DFT results

| compound | symmetry | theory | mean interband ε2 from 800 to 2500 nm |
|---|---|---|---|
| Ti₁₀GeSb₆ | P-31m, #162 | DFT-r2SCAN | 40 |